Simulation summary

LDA run on Ti6InPbN (P4mm, tetragonal) finished: conventional cell volume (9 atoms) = 138.3 Å³
LDA run on Zn2SSe (P3m1) finished: conventional cell volume = 80.07 Å³, number of formula units Z = 1
r²SCAN+U run on Au3Cr7O12 (P63/mcm, hexagonal) finished: conventional cell volume = 491.5 Å³, number of atoms in the cell = 44, volume per atom = 11.17 Å³
r²SCAN run on Sr5Sn3 (I4/mcm, tetragonal) finished: conventional cell volume (Z = 4) = 1218 Å³, volume per atom = 38.07 Å³
r²SCAN run on CoCuZnGa (F-43m) finished: conventional cell volume (Z = 4) = 198.9 Å³
r²SCAN run on HfMnZn17 (R3m, rhombohedral) finished: conventional cell volume (hexagonal axes) = 840.8 Å³, number of atoms in the cell = 57, volume per atom = 14.75 Å³
SCAN+rVV10 run on La2YGa (P4/mmm) finished: conventional cell volume = 112.6 Å³, number of formula units Z = 1, volume per atom = 28.16 Å³
HSEsol run on NaMgSb (P4/nmm) finished: conventional cell volume = 161.5 Å³, number of atoms in the cell = 6